Calculated properties

Compound & Symmetry & Method & Result \\
\hline
C$_{11}$H$_{18}$Cl$_{2}$N$_{4}$OPdS & P$\bar{1}$ & r²SCAN+rVV10 & electric field gradient V$_{zz}$ at O 16.6 ×10²¹ V/m²; electric field gradient asymmetry η at the oxygen nucleus 0.22; O quadrupolar coupling magnitude 10.2 MHz; highest nuclear quadrupole resonance frequency of oxygen 3.04 MHz; electric field gradient V$_{zz}$ at S -19.5 ×10²¹ V/m²; electric field gradient asymmetry η at the sulfur nucleus 0.31 \\
LiAgPbI$_{4}$ & Imma & r²SCAN+rVV10 & electric field gradient V$_{zz}$ at Pb -4.58 ×10²¹ V/m²; electric field gradient asymmetry η at the lead nucleus 0.13 \\
Mg$_{2}$NiIr$_{3}$Ge$_{4}$ & P$\bar{4}$m2 & r2SCAN meta-GGA & electric field gradient V$_{zz}$ at Mg 0.71 ×10²¹ V/m²; electric field gradient asymmetry η at the magnesium nucleus 0.10; Mg quadrupolar coupling magnitude 3.44 MHz; highest nuclear quadrupole resonance frequency of magnesium 1.03 MHz; electric field gradient asymmetry η at the nickel nucleus 0.00 \\
CaAgAu2Ga & I-4m2 & r2SCAN meta-GGA & electric field gradient V$_{zz}$ at Ga -1.81 ×10²¹ V/m²; electric field gradient asymmetry η at the gallium nucleus 0.00; Ga quadrupolar coupling magnitude 7.47 MHz; highest nuclear quadrupole resonance frequency of gallium 3.73 MHz \\
Co$_{2}$Pd$_{6}$Cu & Fmmm & r2SCAN meta-GGA & electric field gradient V$_{zz}$ at Co -2.95 ×10²¹ V/m²; electric field gradient asymmetry η at the cobalt nucleus 0.25; Co quadrupolar coupling magnitude 30.0 MHz; highest nuclear quadrupole resonance frequency of cobalt 6.38 MHz; electric field gradient V$_{zz}$ at Cu 1.11 ×10²¹ V/m²; electric field gradient asymmetry η at the copper nucleus 0.74 \\
CaNi2Zn9 & I41/amd & r2SCAN meta-GGA & electric field gradient V$_{zz}$ at Ca -0.03 ×10²¹ V/m²; electric field gradient V$_{zz}$ at Ni 2.16 ×10²¹ V/m²; electric field gradient asymmetry η at the nickel nucleus 0.08; Ni quadrupolar coupling magnitude 8.46 MHz; highest nuclear quadrupole resonance frequency of nickel 4.24 MHz \\
Ca$_{2}$Pt$_{3}$AlSi$_{4}$ & P$\bar{4}$m2 & r2SCAN meta-GGA & electric field gradient V$_{zz}$ at Ca 1.54 ×10²¹ V/m²; electric field gradient asymmetry η at the calcium nucleus 0.16; Ca quadrupolar coupling magnitude 1.52 MHz; highest nuclear quadrupole resonance frequency of calcium 0.324 MHz; electric field gradient V$_{zz}$ at Al -1.70 ×10²¹ V/m²; electric field gradient asymmetry η at the aluminum nucleus 0.00 \\
MgMn$_{4}$Pd$_{5}$ & Pmmm & r2SCAN meta-GGA & electric field gradient V$_{zz}$ at Mg 0.48 ×10²¹ V/m²; electric field gradient asymmetry η at the magnesium nucleus 0.75; Mg quadrupolar coupling magnitude 2.29 MHz; highest nuclear quadrupole resonance frequency of magnesium 0.630 MHz \\
LiNiAcF6 & P312 & r²SCAN+U & electric field gradient V$_{zz}$ at Li -0.035 ×10²¹ V/m²; electric field gradient asymmetry η at the lithium nucleus 0.00; Li quadrupolar coupling magnitude 0.034 MHz; highest nuclear quadrupole resonance frequency of lithium 0.017 MHz; electric field gradient V$_{zz}$ at Ni 0.22 ×10²¹ V/m²; electric field gradient asymmetry η at the nickel nucleus 0.00 \\
ScPO$_{4}$ (scandium phosphate) & P6$_{4}$22 & r2SCAN meta-GGA & electric field gradient V$_{zz}$ at O 9.05 ×10²¹ V/m²; electric field gradient asymmetry η at the oxygen nucleus 0.01; O quadrupolar coupling magnitude 5.60 MHz; highest nuclear quadrupole resonance frequency of oxygen 1.68 MHz \\
AgMgPt$_{2}$O$_{6}$ & Cmmm & r2SCAN meta-GGA & electric field gradient V$_{zz}$ at Ag 18.3 ×10²¹ V/m²; electric field gradient asymmetry η at the silver nucleus 0.31; electric field gradient V$_{zz}$ at Mg 1.55 ×10²¹ V/m²; electric field gradient asymmetry η at the magnesium nucleus 0.87; Mg quadrupolar coupling magnitude 7.47 MHz; highest nuclear quadrupole resonance frequency of magnesium 2.02 MHz \\
Ti$_{2}$GeC & R$\bar{3}$m & r2SCAN meta-GGA & electric field gradient V$_{zz}$ at Ti 0.83 ×10²¹ V/m²; electric field gradient asymmetry η at the titanium nucleus 0.00; Ti quadrupolar coupling magnitude 4.94 MHz; highest nuclear quadrupole resonance frequency of titanium 1.06 MHz; electric field gradient V$_{zz}$ at Ge -22.6 ×10²¹ V/m²; electric field gradient asymmetry η at the germanium nucleus 0.00 \\
SrAg$_{5}$Te$_{4}$ & Immm & r²SCAN+rVV10 & electric field gradient V$_{zz}$ at Sr -1.07 ×10²¹ V/m²; electric field gradient asymmetry η at the strontium nucleus 0.63; Sr quadrupolar coupling magnitude 7.91 MHz; highest nuclear quadrupole resonance frequency of strontium 1.28 MHz \\
GaPSeS$_{3}$ & P1 & r2SCAN meta-GGA & electric field gradient V$_{zz}$ at Ga 2.47 ×10²¹ V/m²; electric field gradient asymmetry η at the gallium nucleus 0.40; Ga quadrupolar coupling magnitude 10.2 MHz; highest nuclear quadrupole resonance frequency of gallium 5.24 MHz; electric field gradient V$_{zz}$ at P 0.32 ×10²¹ V/m²; electric field gradient asymmetry η at the phosphorus nucleus 0.91 \\
ordered Ga$_{0.25}$Al$_{0.75}$ & Pmmm & r2SCAN meta-GGA & electric field gradient V$_{zz}$ at Ga 2.21 ×10²¹ V/m²; electric field gradient asymmetry η at the gallium nucleus 0.10; Ga quadrupolar coupling magnitude 9.13 MHz; highest nuclear quadrupole resonance frequency of gallium 4.57 MHz \\
EuZr(BO$_{3}$)$_{2}$ & R$\bar{3}$ & r2SCAN meta-GGA & electric field gradient V$_{zz}$ at Eu -4.12 ×10²¹ V/m²; electric field gradient asymmetry η at the europium nucleus 0.00; Eu quadrupolar coupling magnitude 89.9 MHz; highest nuclear quadrupole resonance frequency of europium 27.0 MHz; electric field gradient V$_{zz}$ at Zr -1.95 ×10²¹ V/m²; electric field gradient asymmetry η at the zirconium nucleus 0.00 \\
RbSrTaS$_{4}$ & P2$_{1}$/m & r²SCAN+rVV10 & electric field gradient V$_{zz}$ at Rb 1.27 ×10²¹ V/m²; electric field gradient asymmetry η at the rubidium nucleus 0.70; Rb quadrupolar coupling magnitude 4.11 MHz; highest nuclear quadrupole resonance frequency of rubidium 2.22 MHz; electric field gradient V$_{zz}$ at Sr 3.98 ×10²¹ V/m²; electric field gradient asymmetry η at the strontium nucleus 0.47 \\
Ba3Sb2O & Pbam & r²SCAN+rVV10 & electric field gradient V$_{zz}$ at O -1.39 ×10²¹ V/m²; electric field gradient asymmetry η at the oxygen nucleus 0.81; O quadrupolar coupling magnitude 0.862 MHz; highest nuclear quadrupole resonance frequency of oxygen 0.235 MHz \\
HfTa$_{3}$Mn$_{8}$ & P3m1 & r2SCAN meta-GGA & electric field gradient V$_{zz}$ at Hf -7.65 ×10²¹ V/m²; electric field gradient asymmetry η at the hafnium nucleus 0.81; Hf quadrupolar coupling magnitude 623 MHz; highest nuclear quadrupole resonance frequency of hafnium 124 MHz \\
Ba$_{3}$CaRu$_{2}$O$_{9}$ & P6$_{3}$/mmc & r2SCAN meta-GGA & electric field gradient V$_{zz}$ at Ca 0.077 ×10²¹ V/m²; electric field gradient asymmetry η at the calcium nucleus 0.00; Ca quadrupolar coupling magnitude 0.076 MHz; highest nuclear quadrupole resonance frequency of calcium 0.016 MHz; electric field gradient V$_{zz}$ at Ru -0.30 ×10²¹ V/m²; electric field gradient asymmetry η at the ruthenium nucleus 0.00 \\
CaCuMg$_{6}$O$_{8}$ & P4/mmm & r²SCAN+U & electric field gradient V$_{zz}$ at Ca 2.78 ×10²¹ V/m²; electric field gradient asymmetry η at the calcium nucleus 0.00; Ca quadrupolar coupling magnitude 2.75 MHz; highest nuclear quadrupole resonance frequency of calcium 0.588 MHz; electric field gradient V$_{zz}$ at Cu 18.7 ×10²¹ V/m²; electric field gradient asymmetry η at the copper nucleus 0.00 \\
AlTi2V2N3 & P63/mmc & r2SCAN meta-GGA & electric field gradient V$_{zz}$ at Al -4.24 ×10²¹ V/m²; electric field gradient asymmetry η at the aluminum nucleus 0.05; Al quadrupolar coupling magnitude 15.0 MHz; highest nuclear quadrupole resonance frequency of aluminum 4.50 MHz; electric field gradient V$_{zz}$ at Ti -0.41 ×10²¹ V/m²; electric field gradient asymmetry η at the titanium nucleus 0.69 \\
ordered In$_{0.5}$Al$_{0.5}$N & Pmc2$_{1}$ & r2SCAN meta-GGA & electric field gradient V$_{zz}$ at In -5.39 ×10²¹ V/m²; electric field gradient asymmetry η at the indium nucleus 0.73; In quadrupolar coupling magnitude 101 MHz; highest nuclear quadrupole resonance frequency of indium 16.0 MHz; electric field gradient V$_{zz}$ at Al 0.84 ×10²¹ V/m²; electric field gradient asymmetry η at the aluminum nucleus 0.80 \\
Sc$_{2}$NiGeSi & C2/m & r2SCAN meta-GGA & electric field gradient V$_{zz}$ at Ni 2.16 ×10²¹ V/m²; electric field gradient asymmetry η at the nickel nucleus 0.73; Ni quadrupolar coupling magnitude 8.46 MHz; highest nuclear quadrupole resonance frequency of nickel 4.59 MHz; electric field gradient V$_{zz}$ at Ge 9.95 ×10²¹ V/m²; electric field gradient asymmetry η at the germanium nucleus 0.43 \\